Simulation summary

1. TaV5W4 [P4/mmm]: DFT (PBEsol) cell volume V 143.9 Å³, number of atoms in the cell 10
2. Mg₂Co₁₂Ni₈GaB₆ [Fm3̄m]: r2SCAN meta-GGA cell volume V 1155 Å³, number of formula units Z 4
3. BaAg₂Sn₂ [I4/mmm]: r2SCAN meta-GGA cell volume V (Z = 2) 270.9 Å³
4. TaNi2Se2 [Pnma]: r2SCAN+rVV10 cell volume V (Z = 4) 342.2 Å³
5. matlockite-type BaFI: PET-OMAD-S (machine-learned potential) cell volume V (Z = 2) 167.9 Å³
6. LuMnFe [P3̄m1]: r2SCAN meta-GGA cell volume V (Z = 6) 301.3 Å³
7. SrCaAu₂In₂ [P3̄m1]: DFT (PBEsol) cell volume V 148.8 Å³, number of formula units Z 1
8. MoCoSi [P6̄2m]: AM05 cell volume V 110.4 Å³, number of atoms in the cell 9, volume per atom 12.27 Å³
9. LiZrPtIn [F4̄3m]: AM05 cell volume V 271.7 Å³, number of formula units Z 4
10. ordered HgAs₁.₂₅P₀.₇₅ [P1]: PET-OMat-S (machine-learned potential) cell volume V 327.2 Å³, number of atoms in the cell 12, volume per atom 27.27 Å³
11. VNiSi [F4̄3m]: DFT (PBE) cell volume V (Z = 4) 164.8 Å³
12. ordered AlP₀.₅Sb₀.₅ [P4̄m2]: r2SCAN+rVV10 cell volume V 98.07 Å³, number of atoms in the cell 4
13. ZrScAg8 [P4/m]: rVV10 cell volume V 186.1 Å³, number of atoms in the cell 10
14. Pt₃Sn [Fm3̄m]: r2SCAN meta-GGA cell volume V (16 atoms) 265.2 Å³
15. InGeSbS [P3m1]: r2SCAN+D3(BJ) cell volume V 112.5 Å³, number of formula units Z 1
16. Ti₈Co₃Cu₅ [P4mm]: SevenNet-0 (machine-learned potential) cell volume V 225.0 Å³, number of formula units Z 1
17. VP₂S₆ [R3]: r2SCAN+D3(BJ) cell volume V (hexagonal axes) 562.8 Å³, number of atoms in the cell 27
18. InBSb₂ [P3m1]: DFT (PBEsol) cell volume V (4 atoms) 101.0 Å³
19. Na₈VP₄ [Fd3̄m]: r2SCAN meta-GGA cell volume V 2363 Å³, number of atoms in the cell 104
20. Ag₂CuIn [P3m1]: DFT (PBEsol) cell volume V 206.3 Å³, number of atoms in the cell 12
21. LaW₉O₂₈ [P6mm]: r2SCAN+U cell volume V 563.9 Å³, number of formula units Z 1
22. ordered Si₀.₁₂₅Ge₀.₈₇₅ [Cm]: PET-OMAD-S (machine-learned potential) cell volume V 357.6 Å³, number of atoms in the cell 16
23. Rh₂Mg₃ [P3̄m1]: MACE-MPA-0 (machine-learned potential) cell volume V 91.79 Å³, number of atoms in the cell 5
24. Li₂TaAsO₆ [P4/m]: PET-OMAD-S (machine-learned potential) cell volume V 103.2 Å³, number of atoms in the cell 10, volume per atom 10.32 Å³